Simulation summary

[r2SCAN+rVV10] GeI2 (#166): ionization potential of the 2D sheet = 6.01 eV, single-layer electron affinity = 3.59 eV, monolayer thickness excluding van der Waals radii = 3.50 Å, layer strain upon isolation from the bulk = 0.0 %, interlayer spacing in the crystal = 6.95 Å, min. interlayer contact length = 4.22 Å